Computed values

crystal; space group; system; functional; remark; result
rutile germanium oxide; -; Al at the Ge position; r²SCAN with HSE06 band edges; further charges may be stable; photoluminescence linewidth at 300 K for recombination of a conduction-band electron with the defect in charge state 0 0.67 eV
rhombohedral AgLaO3; R-3c, #167; -; r2SCAN; -; N(EF) 0.16 per eV per atom
SrS3O10; P21/c; -; r2SCAN; -; energy separation between the two highest valence bands 0.00 eV
triclinic dimagnesium diborate; -; Al at the Mg position, Wyckoff position 2i (0.23, 0.21, 0.35), at the chemical potential limit that most favours the defect; r²SCAN with HSE06 band edges; -; formation energy with the Fermi level at midgap 0.09 eV
orthorhombic AlGaInSb3; Imm2, #44; -; r²SCAN+SOC; The undoped crystal's own electrons and holes change the coefficient by 10 μV/K or more up to 10¹⁸ per cm³ at 600 K and up to 10¹⁹ at 900 K, and the second set's often at heavier doping and lower temperature too. Those values, of which some even have their sign reversed, hang on the gap, and on giving electrons and holes the same relaxation time. r2SCAN usually makes a gap too narrow. HSE06 gives these bands a gap of 0.72 eV; "Seebeck tensor component Scc at 300 K without doping -515 uV/K; Seebeck tensor component Scc at 600 K without doping -226 uV/K; Seebeck tensor component Scc at 900 K without doping -136 uV/K"
orthorhombic SnSr2; Pnma, #62; B at the Sn position, in the growth regime where the defect forms most readily; r²SCAN with HSE06 band edges; -; formation energy with the Fermi level at midgap 2.39 eV
triclinic MoZrCa2O6; P-1, #2; -; HSE06; -; magnitude of the largest Mo magnetic moment within atomic spheres 1.06 Bohr magnetons
orthorhombic SnBaSSe; Pmm2, #25; -; TASK; -; harmonic mean of the directional hole effective masses 0.260 mₑ